Simulation summary

Within DFT (r2SCAN), PdAu2Ga2 [C2/m] is found to have a shear elastic modulus of 25.2 GPa, a Young modulus of 70.4 GPa, a negative ratio of transverse to axial strain of 0.40, a ρ of 13.1 g/cm^3, a bulk modulus of elasticity of 111 GPa and an AU of 3.3.
Within r²SCAN+rVV10, manganese phosphorus trisulfide [P-31m] is found to have a 3d-projected electron count per Mn site in the occupied bands of 5.3, a mean energy of the filled manganese 3d states measured from the valence band edge of -2.61 eV, a 3p-projected electron count per P site in the occupied bands of 2.9, a 3p-projected electron count per S site in the occupied bands of 4.6 and a mean energy of the filled sulfur 3p states measured from the valence band edge of -3.10 eV.